r2SCAN+rVV10 gives Rb4HfS4 (I-42m, tetragonal) a crystallographic density Dx of 2.81 g/cm^3 and a cohesive energy per atom of 3.95 eV/atom.

r2SCAN+rVV10 gives TeOF2 (P41, tetragonal) a crystallographic density Dx of 4.82 g/cm^3 and a cohesive energy per atom of 3.59 eV/atom.

r2SCAN predicts that Sr2CrSbO6 (R-3, rhombohedral) has a crystallographic density Dx of 6.04 g/cm^3 and a cohesive energy per atom of 5.23 eV/atom.

BEEF-vdW predicts that Ba2AgPS (P63/mmc, hexagonal) has a crystallographic density Dx of 4.99 g/cm^3.

r2SCAN gives YRh3Ga2 (Imma) a crystallographic density Dx of 8.85 g/cm^3, a cohesive energy per atom of 5.19 eV/atom and a DOS at the Fermi level of 0.50 per eV per atom.

r2SCAN gives Li2IrN (P-3m1, trigonal) a crystallographic density Dx of 7.02 g/cm^3, a cohesive energy per atom of 4.11 eV/atom and a DOS at the Fermi level of 0.18 per eV per atom.

r2SCAN+rVV10 gives tolbachite (CuCl2) (C2/m) a crystallographic density Dx of 3.51 g/cm^3, a decomposition energy (negative if stable) of -157 meV atom⁻¹ and a cohesive energy per atom of 3.06 eV/atom. In experiments on it, the density is 3.39 g/cm³ (293 to 298 K) and the cohesive energy is 2.85 eV per atom (heats of formation).

r2SCAN predicts that CsScO2 (R3m) has a crystallographic density Dx of 5.38 g/cm^3, a decomposition energy (negative if stable) of 144 meV atom⁻¹ and a cohesive energy per atom of 5.37 eV/atom.

r2SCAN predicts that LiBa3 (Pm-3m, cubic) has a crystallographic density Dx of 3.13 g/cm^3, a cohesive energy per atom of 1.83 eV/atom and a DOS at the Fermi level of 1.48 per eV per atom.

PBE predicts that Cu2CoGeS4 (I-42m) has a crystallographic density Dx of 4.36 g/cm^3, a decomposition energy (negative if stable) of 60 meV atom⁻¹ and a cohesive energy per atom of 3.83 eV/atom. As measured, it has a density of 4.3747 g/cm³ (tetragonal, from X-ray lattice parameters).

r2SCAN predicts that LiZnSi (F-43m) has a crystallographic density Dx of 3.39 g/cm^3, a decomposition energy (negative if stable) of 179 meV atom⁻¹, a cohesive energy per atom of 2.61 eV/atom and a DOS at the Fermi level of 0.37 per eV per atom.

r2SCAN+U gives Cs2CeInI6 (Fm-3m, cubic) a crystallographic density Dx of 3.98 g/cm^3 and a decomposition energy (negative if stable) of 41 meV atom⁻¹.